{"formula": "Mg(SO3F)2·2H2O", "sg": "P-1, #2", "xc": "HSE06+D3", "conventional cell volume [Å³]": 188.4, "number of atoms in the cell": 17}